Computed values

Calculations on tetragonal LaAgSi (space group I4$_1$md) (biaxial ε$_∥$ = -2.4%, (001) plane) with GGA-PBEsol yield a cell volume per atom of 22 Å³/atom. With r²SCAN, we obtain for tetragonal Ir$_3$In$_2$Al (space group P4/mmm) (biaxial ε$_∥$ = +3.6%, (001) plane) a density of states within about 0.2 eV of the Fermi energy of 0.325 states/eV per atom, a total energy per atom referenced to zero strain of 30.29 meV per atom and an average in-plane normal stress (+ tensile, − compressive) of 7.226 GPa. With HSE, we obtain for a (100) slab of monoclinic Tm(OH)$_2$Cl (space group P2$_1$/m) (terminated by O over H, from the bulk band edges) (remark: 4f levels left out) a surface IP of 8.0 eV. With r2SCAN+U shifted to the HSE06 gap, we obtain for trigonal AcCr(PO$_4$)$_2$ (space group P$\bar{3}$) a direct-transition absorption onset at α = 1 × 10⁴ cm⁻¹ of 5.49 eV, a theoretical onset energy in excess of the band gap E$_g$ of 0.11 eV, a direct-transition absorption onset at α = 10 × 10⁴ cm⁻¹ of 6.52 eV, an α at 589 nm (direct transitions only) of 0.00 per μm and an ideal solar cell efficiency for a 0.5 μm thick absorber with direct absorption only of 0.0 %.